Computed values

[MACE-MPA-0+D3(BJ) (machine-learned potential)] MgGeO₃ (magnesium metagermanate) (P2₁/m), isolated sheet, 1 layer: cleavage energy = 0.5 J/m2
[rev-vdW-DF2] AgSCO₃F₃ (R3̄), isolated sheet, 2 layers: cleavage energy = 0.1 J/m2
[PET-OMat-S+D3(BJ) (machine-learned potential)] Bi3Sb3S2Te7 (P1), sheet, 1 layer (remark: doubtful): cleavage energy = 0.4 J/m2
[r2SCAN+rVV10] MnS₅F (P1), isolated sheet, 1 layer (remark: doubtful: the cells may differ in a second way, such as a distortion that only some of them made, so their differences needn't come from the stated change): cleavage energy = 0.4 J/m2